DFT results

BaCuCrAs2 (I-4m2)
functional: HSE06
net moment: 3.0 μB/formula unit

CrMoPt2Ni12 (Cmmm)
functional: PBEsol
remark: another spin order may be lower
net moment: 0.88 μB/formula unit

Np2Te3 (Pnma)
functional: r2SCAN+rVV10
net moment: 8.0 μB/formula unit

Pr2GeBr2 (P-3m1)
functional: rev-vdW-DF2
remark: another spin order may be lower
net moment: 4.02 μB/formula unit

Ca2OSe (Pmmn)
functional: r²SCAN
net moment: 0.00 μB/formula unit

MnFe4Pt3Ni4 (Pmmm)
functional: HSE06
remark: doubtful: it relaxed to a cell whose proportions differ from the given one's by over 8%; another spin order may be lower
net moment: 22.14 μB/formula unit

TlYbS2 (R-3m)
functional: r²SCAN
net moment: 0.00 μB/formula unit

NaNb8In (P4mm)
functional: r2SCAN+rVV10
net moment: 0.00 μB/formula unit

Sr2CuUS5 (Cmc21)
functional: r²SCAN
net moment: 0.00 μB/formula unit

KNi2Se2 (I4/mmm)
functional: revTPSS
remark: the magnetic order is undecided
net moment: 1.9 μB/formula unit

YSbOSe2 (C2/m)
functional: r²SCAN
net moment: 0.00 μB/formula unit

Li3TaO4 (C2/m)
functional: r2SCAN+rVV10
net moment: 0.00 μB/formula unit